Q: What does DFT (PBEsol) give for Ga₂Al₃MnY₃ in P-62m (remark: another spin order may be lower)?
A: The net moment is 2.67 μB/formula unit.

Q: What does DFT (PBEsol) give for AlPdBa in P4/nmm?
A: The total magnetic moment is 0.00 μB/formula unit.

Task: estimate the HSE06 hybrid DFT result for Gd4Ga2O9 in P21/c (remark: the magnetic order is undecided).
Answer: magnetic moment per formula unit 0.00 μB

Q: What does r2SCAN meta-GGA give for Pd₃NiSi₄ in Pm?
A: The magnetic moment is 0.00 μB per formula unit.

Task: estimate the r2SCAN meta-GGA result for LiNi3O4 in Pm-3m.
Answer: net magnetic moment 0.00 μB per formula unit

Task: estimate the r2SCAN meta-GGA result for hafnium dioxide in Pmn2₁.
Answer: magnetic moment 0.00 μB per formula unit

Q: What does r²SCAN+U+rVV10 give for CsRbFe2Br8 in P-1?
A: The net magnetic moment is 0.00 μB per formula unit.

Q: What does rev-vdW-DF2 give for Tl₄SI₂ in C2/m?
A: The total magnetic moment is 0.00 μB/formula unit.